DFT results

When Ca4Rh4Si3 [C2/c] is calculated with r²SCAN, the energy above hull is 0.0 meV/atom, the cohesive energy is 4.86 eV/atom, the states at Fermi level is 0.49 per eV per atom, the unenhanced Sommerfeld coefficient is 12.6 mJ/(mol K²) and the density is 5.17 g/cm³.
When monoclinic PtAuSb [C2/m, #12] is calculated with r²SCAN, the energy above hull is 112 meV/atom, the cohesive energy is 4.06 eV/atom, the states at Fermi level is 0.31 per eV per atom, the unenhanced Sommerfeld coefficient is 2.19 mJ/(mol K²), the density is 14.14 g/cm³ and the formation energy with spin-orbit coupling is -0.154 eV/atom.
When monoclinic Ba₂Ca₃Ga₂ [C2/m, #12] is calculated with r²SCAN, the energy above hull is 57 meV/atom, the cohesive energy is 2.56 eV/atom, the states at Fermi level is 0.27 per eV per atom, the unenhanced Sommerfeld coefficient is 4.48 mJ/(mol K²) and the density is 3.40 g/cm³.
When orthorhombic NbNi₂Ir [Pmmn, #59] is calculated with r²SCAN, the energy above hull is 28 meV/atom, the cohesive energy is 6.12 eV/atom, the states at Fermi level is 0.40 per eV per atom, the unenhanced Sommerfeld coefficient is 3.80 mJ/(mol K²), the density is 12.78 g/cm³ and the formation energy with spin-orbit coupling is -0.408 eV/atom.
We ran r²SCAN on orthorhombic NbPdPt₆ [Fmmm, #69] and found that its energy above hull is 47 meV/atom, its cohesive energy is 5.96 eV/atom, its states at Fermi level is 0.64 per eV per atom, its unenhanced Sommerfeld coefficient is 12.16 mJ/(mol K²), its density is 18.45 g/cm³ and its formation energy with spin-orbit coupling is -0.374 eV/atom.
We ran r²SCAN on Sc8CoAl2 [Immm] and found that its energy above hull is 45 meV/atom, its cohesive energy is 4.24 eV/atom, its states at Fermi level is 0.78 per eV per atom, its unenhanced Sommerfeld coefficient is 20.1 mJ/(mol K²) and its density is 3.38 g/cm³.
We ran r²SCAN on monoclinic Cu₃SiSeS₃ [Cm, #8] and found that its energy above hull is 4 meV/atom, its cohesive energy is 3.96 eV/atom, its states at Fermi level is 0.78 per eV per atom, its unenhanced Sommerfeld coefficient is 14.72 mJ/(mol K²) and its density is 4.51 g/cm³.
We ran r2SCAN+rVV10 on monoclinic Na₃NpGe₂Te₆ [C2/m, #12] and found that its energy above hull is 89 meV/atom, its cohesive energy is 3.32 eV/atom, its states at Fermi level is 0.37 per eV per atom, its unenhanced Sommerfeld coefficient is 10.4 mJ/(mol K²), its density is 5.68 g/cm³ and its formation energy with spin-orbit coupling is -0.699 eV/atom.
We ran r2SCAN+rVV10 on orthorhombic BaAsS₃ [Pna2₁, #33] and found that its energy above hull is 100 meV/atom, its cohesive energy is 3.99 eV/atom, its states at Fermi level is 0.16 per eV per atom, its unenhanced Sommerfeld coefficient is 1.90 mJ/(mol K²) and its density is 3.90 g/cm³.
When monoclinic Au₇In₂SnSb₂ [C2/m, #12] is calculated with r²SCAN, the energy above hull is 104 meV/atom, the cohesive energy is 3.12 eV/atom, the states at Fermi level is 0.31 per eV per atom, the unenhanced Sommerfeld coefficient is 8.9 mJ/(mol K²), the density is 11.93 g/cm³ and the formation energy with spin-orbit coupling is -0.029 eV/atom.
We ran r²SCAN on hexagonal YIr₃Cu₂ [P6/mmm, #191] and found that its energy above hull is 107 meV/atom, its cohesive energy is 5.88 eV/atom, its states at Fermi level is 0.60 per eV per atom, its unenhanced Sommerfeld coefficient is 8.52 mJ/(mol K²), its density is 13.63 g/cm³ and its formation energy with spin-orbit coupling is -0.347 eV/atom.
When CeNiB4 [I4/mmm] is calculated with r²SCAN, the energy above hull is 0.0 meV/atom, the cohesive energy is 6.18 eV/atom, the states at Fermi level is 0.69 per eV per atom, the unenhanced Sommerfeld coefficient is 9.78 mJ/(mol K²) and the density is 6.50 g/cm³.
We ran r²SCAN on tetragonal LaYRh₄Ge₄ [P4/mmm, #123] and found that its energy above hull is 1 meV/atom, its cohesive energy is 5.49 eV/atom, its states at Fermi level is 0.50 per eV per atom, its unenhanced Sommerfeld coefficient is 11.8 mJ/(mol K²) and its density is 8.56 g/cm³.
When tetragonal ZrAuGe₂ [P4/nmm, #129] is calculated with r²SCAN, the energy above hull is 67 meV/atom, the cohesive energy is 4.65 eV/atom, the states at Fermi level is 0.39 per eV per atom, the unenhanced Sommerfeld coefficient is 3.72 mJ/(mol K²), the density is 9.92 g/cm³ and the formation energy with spin-orbit coupling is -0.438 eV/atom.
We ran r²SCAN on rhombohedral Sc₂Hf₂Ir₃ [R3̄m, #166] and found that its energy above hull is 0.0 meV/atom, its cohesive energy is 7.05 eV/atom, its states at Fermi level is 0.31 per eV per atom, its unenhanced Sommerfeld coefficient is 5.11 mJ/(mol K²), its density is 12.78 g/cm³ and its formation energy with spin-orbit coupling is -1.030 eV/atom.
When Sc7RhCl12 [R-3] is calculated with r²SCAN, the energy above hull is 15 meV/atom, the cohesive energy is 4.55 eV/atom, the states at Fermi level is 0.18 per eV per atom, the unenhanced Sommerfeld coefficient is 8.6 mJ/(mol K²) and the density is 2.96 g/cm³.